Computed values

Compound, Symmetry, Functional, Result
Zr6PtSe2, #189, r2SCAN, V_zz at the Se nucleus -3.11 ×10²¹ V/m²; Se quadrupolar asymmetry parameter η_Q 0.00
filled skutterudite LaFe4P12, -, r2SCAN, V_zz at the La nucleus 0.00 ×10²¹ V/m²; V_zz at the Fe nucleus 2.13 ×10²¹ V/m²; Fe quadrupolar asymmetry parameter η_Q 0.00; V_zz at the P nucleus -5.63 ×10²¹ V/m²; P quadrupolar asymmetry parameter η_Q 0.66
Mg(H2PO4)2·2H2O, P21/c, r2SCAN+rVV10, V_zz at the Mg nucleus 0.26 ×10²¹ V/m²; Mg quadrupolar asymmetry parameter η_Q 0.36; magnitude of the Mg quadrupole coupling constant 1.25 MHz; highest NQR transition frequency for Mg 0.365 MHz; V_zz at the P nucleus 3.53 ×10²¹ V/m²; P quadrupolar asymmetry parameter η_Q 0.97
ordered Hf0.5Zr0.5Au3, #12, r2SCAN, V_zz at the Hf nucleus 8.14 ×10²¹ V/m²; magnitude of the Hf quadrupole coupling constant 663 MHz; highest NQR transition frequency for Hf 142 MHz; V_zz at the Zr nucleus 4.04 ×10²¹ V/m²; Zr quadrupolar asymmetry parameter η_Q 0.18